Simulation summary

With r2SCAN+rVV10, we obtain for K4Y3SbSe8 (R-3m) a rms displacement at 298 K (Se, c) of 0.099 Å and a rms displacement at 298 K (Se, perpendicular to c) of 0.098 Å.

Calculations on Ba2SiO4 (P21/m) with r²SCAN yield a rms displacement at 298 K (O, a) of 0.114 Å, a rms displacement at 298 K (O, b) of 0.128 Å and a rms displacement at 298 K (O, c) of 0.114 Å.

Calculations on barium hexathiohypodiphosphate (Ba2P2S6) (P2_1/c) with r2SCAN+rVV10 yield a rms displacement at 298 K (Ba, a) of 0.119 Å, a rms displacement at 298 K (Ba, b) of 0.133 Å, a rms displacement at 298 K (Ba, c) of 0.113 Å, a rms displacement at 298 K (P, a) of 0.103 Å, a rms displacement at 298 K (P, b) of 0.110 Å and a rms displacement at 298 K (P, c) of 0.098 Å.

With r²SCAN, we obtain for Na2PdP2O7 (C2/c) a rms displacement at 298 K (P, a) of 0.086 Å, a rms displacement at 298 K (P, b) of 0.082 Å, a rms displacement at 298 K (P, c) of 0.090 Å, a rms displacement at 298 K (O, a) of 0.106 Å, a rms displacement at 298 K (O, b) of 0.113 Å and a rms displacement at 298 K (O, c) of 0.118 Å.

With r²SCAN, we obtain for double perovskite La2MgPtO6 a rms displacement at 298 K (Pt, a) of 0.053 Å, a rms displacement at 298 K (Pt, b) of 0.052 Å, a rms displacement at 298 K (Pt, c) of 0.053 Å, a rms displacement at 298 K (O, a) of 0.082 Å, a rms displacement at 298 K (O, b) of 0.086 Å and a rms displacement at 298 K (O, c) of 0.084 Å.

With r²SCAN, we obtain for KLi6BiO6 (R-3m) a rms displacement at 298 K (O, c) of 0.083 Å and a rms displacement at 298 K (O, perpendicular to c) of 0.086 Å.

Calculations on K2SbB3O8 (P2_1/c) with r²SCAN yield a rms displacement at 298 K (K, a) of 0.118 Å, a rms displacement at 298 K (K, b) of 0.124 Å, a rms displacement at 298 K (K, c) of 0.126 Å, a rms displacement at 298 K (Sb, a) of 0.057 Å, a rms displacement at 298 K (Sb, b) of 0.068 Å and a rms displacement at 298 K (Sb, c) of 0.075 Å.

Calculations on Sr6AlIr2O12 (C2/m) with r²SCAN yield a rms displacement at 298 K (Sr, a) of 0.081 Å, a rms displacement at 298 K (Sr, b) of 0.081 Å, a rms displacement at 298 K (Sr, c) of 0.069 Å, a rms displacement at 298 K (Al, a) of 0.060 Å, a rms displacement at 298 K (Al, b) of 0.060 Å and a rms displacement at 298 K (Al, c) of 0.067 Å.

Calculations on Hg2SnSiAs4 (I-4) with r2SCAN+rVV10 yield a rms displacement at 298 K (Hg, c) of 0.171 Å, a rms displacement at 298 K (Hg, perpendicular to c) of 0.175 Å, a rms displacement at 298 K (Sn, c) of 0.105 Å, a rms displacement at 298 K (Sn, perpendicular to c) of 0.110 Å, a rms displacement at 298 K (Si, c) of 0.099 Å and a rms displacement at 298 K (Si, perpendicular to c) of 0.100 Å.

With r2SCAN+rVV10, we obtain for Cu2ZnMnTe4 (I-42m) a rms displacement at 298 K (Cu, c) of 0.156 Å, a rms displacement at 298 K (Cu, perpendicular to c) of 0.146 Å, a rms displacement at 298 K (Zn, c) of 0.151 Å, a rms displacement at 298 K (Zn, perpendicular to c) of 0.153 Å, a rms displacement at 298 K (Mn, c) of 0.143 Å and a rms displacement at 298 K (Mn, perpendicular to c) of 0.144 Å.

With r2SCAN+U, we obtain for ZrWO4 (I41/amd) a rms displacement at 298 K (Zr, c) of 0.056 Å, a rms displacement at 298 K (Zr, perpendicular to c) of 0.056 Å, a rms displacement at 298 K (W, c) of 0.048 Å, a rms displacement at 298 K (W, perpendicular to c) of 0.047 Å, a rms displacement at 298 K (O, c) of 0.064 Å and a rms displacement at 298 K (O, perpendicular to c) of 0.063 Å.

With r²SCAN, we obtain for CaFe2O4-type BaLa2O4 a rms displacement at 298 K (Ba, a) of 0.092 Å, a rms displacement at 298 K (Ba, b) of 0.098 Å, a rms displacement at 298 K (Ba, c) of 0.094 Å, a rms displacement at 298 K (La, a) of 0.081 Å, a rms displacement at 298 K (La, b) of 0.070 Å and a rms displacement at 298 K (La, c) of 0.077 Å.